NiCo6Ge (space group P-6m2) was studied in DFT (LDA) (remark: another spin order may be lower), where its net moment equals 8.57 μB per formula unit.
Within DFT-PBE, Ba2ZrVS6 (space group P-3m1) (remark: another spin order may be lower) is found to have a net magnetic moment of 0.55 μB per formula unit.
Within DFT-r2SCAN, AcSbSe (space group P4/nmm) is found to have a net moment of 0.00 μB/formula unit.
Li2In2SiS6 (space group Cc) was studied in r2SCANh, where its net moment equals 0.00 μB/formula unit.
Sn2Mn2S3Te (space group Pm) was studied in HSEsol, where its magnetic moment equals 0.00 μB/formula unit.
CrSnO4 (space group I-4m2) was studied in DFT-PBEsol, where its magnetic moment per formula unit equals 2.00 μB.
Within r2SCAN+rVV10, Fe8Co2GaSn (space group I4/mmm) (remark: another spin order may be lower) is found to have a magnetic moment per formula unit of 24.68 μB.
Pt3Ga2 (space group R-3c) was studied in DFT-PBEsol, where its magnetic moment equals 0.00 μB/formula unit.